First-principles data

harmonic phonons (r2SCAN+U, with PBEsol+U's Born charges) run on ULi3F6 in P2_1/m, #11 finished: r2SCAN+U vibrational entropy S_vib at 298 K = 224 J/(mol K), CV at 298 K (harmonic, r²SCAN+U) = 208 J/(mol K), minimum phonon frequency over cell-doubling q-points calculated with r2SCAN+U (negative values indicate imaginary modes) = 26 1/cm, first phononic bandgap edge ratio f_upper/f_lower from r2SCAN+U (1 when there is no gap) = 1, max. phonon frequency at q = 0 (r2SCAN+U, without NAC) = 605 1/cm, lowest phonon frequency ω_min in r2SCAN+U (negative if imaginary, otherwise set to 0) = 0 1/cm
harmonic phonons (r2SCAN+U, with PBEsol+U's Born charges) run on V2CaO4 in P2_1/c, #14 finished: r2SCAN+U vibrational entropy S_vib at 298 K = 112.7 J/(mol K), CV at 298 K (harmonic, r²SCAN+U) = 133.0 J/(mol K), minimum phonon frequency over cell-doubling q-points calculated with r2SCAN+U (negative values indicate imaginary modes) = 68 1/cm, first phononic bandgap edge ratio f_upper/f_lower from r2SCAN+U (1 when there is no gap) = 1, max. phonon frequency at q = 0 (r2SCAN+U, without NAC) = 680 1/cm, lowest phonon frequency ω_min in r2SCAN+U (negative if imaginary, otherwise set to 0) = 0 1/cm